* Rb4ClF3 [Cmmm, #65]: r2SCAN+rVV10 shifted to the HSE06 gap static refractive index n(0) 1.48, ε_inf 2.20, refractive index n (λ = 589 nm) 1.50, optical birefringence (λ → ∞) 0.005, birefringence at a wavelength of 589 nm 0.005, Abbe number Vd 70
* N substituting for Si at the Y3Si5(0001)/Si(111) interface, 1.3 × 10¹⁴ atoms per square centimeter: r2SCAN meta-GGA (remark: another sort of site lies lower; a lone dopant may differ; an idealized interface; this method failed its lab check) interfacial segregation energy (Si bulk reference) -1.81 eV, bulk-to-interface segregation energy ΔE_seg (Y3Si5 bulk reference) -0.83 eV, partitioning energy (bulk Y3Si5 minus bulk Si) -0.98 eV, dopant-induced shift of the electron Schottky barrier 0.00 eV
* SrMgZn [P4/nmm, #129]: r2SCAN meta-GGA size of the Mg NMR quadrupolar coupling CQ 0.472 MHz, highest Mg NQR frequency 0.142 MHz, principal EFG component Vzz at the Zn site -0.30 ×10²¹ V/m², electric field gradient asymmetry η at the zinc nucleus 0.00, size of the Zn NMR quadrupolar coupling CQ 0.879 MHz, highest Zn NQR frequency 0.264 MHz
* HgOsCl6 [C2/c]: r2SCAN+rVV10 E_hull 21 meV atom⁻¹, E_coh 2.87 eV per atom, density ρ 4.81 g/cm^3, formation energy per atom including spin-orbit coupling -0.715 eV per atom
* LaFe2GeP [I4mm, #107]: r2SCAN meta-GGA shortest Fe–P bond length 2.30 Å, shortest Fe–Ge bond length 2.41 Å, shortest La–P bond length 3.19 Å
* ScRuAl [I4mm, #107]: r2SCAN meta-GGA L* (CIELAB colour) 75, CIELAB a* 0.00, b* (CIELAB color) 5, chroma C* 5
* TaCuGe [P4/nmm, #129]: DFT (PBEsol) atomic volume 14.4 Å³/atom
* B20 ruthenium monosilicide, +0.5% [110] uniaxial strain: DFT (PBEsol) frequency of the lowest Γ-point optical mode (negative values denote imaginary frequencies) 163.1 cm⁻¹